Computed values

Calculations on RuPd₄Pt₅ (P4/mmm, No. 123) with r²SCAN yield a Fermi-level density of states g(EF) in the presence of SOC of 1.49 per eV per atom.
Calculations on La₅Ag₂Sb (I4/mcm, No. 140) with r²SCAN yield a Fermi-level density of states g(EF) in the presence of SOC of 1.01 per eV per atom.
With r²SCAN, we obtain for Pd₃Au₃In (R-3m, No. 166) a Fermi-level density of states g(EF) in the presence of SOC of 0.28 per eV per atom.
Calculations on ThOsSi₃ (I4mm, No. 107) with r²SCAN yield a Fermi-level density of states g(EF) in the presence of SOC of 0.30 per eV per atom.